Calculated properties

At the r2SCAN with HSE06 band edges level, a vacancy on the Se sublattice (V_{Se}) in Cu3NbS2Se2 (Cmm2) shows a full width at half maximum of the emission band at 300 K for electron capture at charge +1 of 0.30 eV.

At the HSE06 hybrid DFT level, C4H2O3Cl2 (P-1) shows a calculated direct gap Eg^dir of 4.66 eV.

According to r2SCAN meta-GGA, the Mössbauer hyperfine parameters of 193Ir in Ba2IrO6Pb (C2/m) has an Ir isomer shift relative to Ir metal of 0.79 mm/s.

At the r2SCAN meta-GGA level, Nb6RuTi2 (C2/m) shows a shortest Ti–Ru distance of 2.57 angstrom and a closest Nb–Nb contact distance of 2.70 angstrom.